Task: estimate the DFT (r2SCAN) result for gadolinium-155 Mössbauer spectra of cubic gadolinium rhodium carbide (GdRh₃C) (space group Pm3̄m).
Answer: gadolinium isomer shift δ_IS (rel. to source in SmPd₃ matrix) 0.11 mm/s and Gd quadrupole coupling constant 0.00 mm/s

Task: estimate the HSEsol result for hexagonal intermetallic MgPd₂In₃ (space group P6/mmm).
Answer: lowest zone-center optical phonon frequency (negative if imaginary) -55.35 cm⁻¹

Q: What does DFT (r2SCAN) give for Cr6GaSi (space group Pm-3)?
A: The largest magnetic moment from the spin density integrated over an atomic sphere is 1.89 μB.

Q: What does DFT (r2SCAN) give for orthorhombic lithium barium ruthenium oxide (LiBa₃Ru₂O₉) (space group Cmcm)?
A: The single-crystal elastic constant C11 is 167 GPa, the single-crystal elastic constant C12 is 66.2 GPa, the single-crystal elastic constant C13 is 49.8 GPa, the single-crystal elastic constant C22 is 156 GPa, the single-crystal elastic constant C23 is 46.2 GPa and the single-crystal elastic constant C33 is 180 GPa.

Task: estimate the DFT (r2SCAN) result for orthorhombic CSiTa₃ (space group Cmcm).
Answer: tantalum 5d density of states at the Fermi energy per eV per tantalum atom 0.56, silicon 3p density of states at the Fermi energy per eV per silicon atom 0.10 and carbon 2p density of states at the Fermi energy per eV per carbon atom 0.12

Task: estimate the DFT (PBEsol) result for Ag2Sn (space group C2/c).
Answer: Sn-site bond length averaged over the 12 nearest neighbours 3.007 Å

Task: estimate the hybrid DFT (HSE06) result for tetragonal Al₂AsIn₂P₃ (space group P4̄m2).
Answer: lowest zone-center optical phonon frequency (negative if imaginary) 55.69 cm⁻¹

Task: estimate the DFT (PBEsol) result for hexagonal Ca₄ClIN₂ (space group P6̄m2) (remark: without LO-TO splitting).
Answer: ω_max(Γ) 485 cm⁻¹

Q: What does r2SCAN+D3(BJ) give for monoclinic barium lanthanum niobium oxide (Ba₂LaNbO₆) (space group C2/m) (+2% [010] uniaxial strain)?
A: The lowest zone-center optical phonon frequency (negative if imaginary) is 42.34 cm⁻¹, the mean high-frequency relative permittivity is 4.486 and the directionally averaged long-wavelength refractive index is 2.118.

Task: estimate the DFT (r2SCAN) result for Y2AgSi3 (space group Imm2).
Answer: ε_2^inter(0.5 eV) 23, ε_2^inter(0.75 eV) 18, ε_2^inter(1 eV) 25, ε_2^inter(1.25 eV) 30, ε_2^inter(1.5 eV) 24 and ε_2^inter(2 eV) 16

Q: What does DFT (r2SCAN) give for Li4P3 (space group Pnma)?
A: The plasma frequency ω_p is 2.37 eV, the root-mean-square Fermi velocity is 6.04 ×10⁵ m/s, the λ × ρ_0 is 53.1 ×10⁻¹⁶ Ω m², the plasma frequency along the direction where it is lowest is 0.65 eV, the largest intraband plasma frequency is 3.98 eV and the ρλ product along the best axis is 18.9 ×10⁻¹⁶ Ω m².

Task: estimate the r2SCAN+rVV10 result for the (001) surface of C24H24Cl6Cu2N4O8 (space group P-1) (ending in half a plane of H over H, C (out of CH), OH, C, CuO2H2 (out of CuO2H3) and O, from the bulk band edges).
Answer: surface ionization potential 5.53 eV